Calculated properties

Compound  Space group  Method  Volumetric mass density [g/cm^3]  Crystal binding energy relative to isolated atoms [eV atom⁻¹]
K4(CO3)(O2)  P-1  r2SCAN  2.30  4.11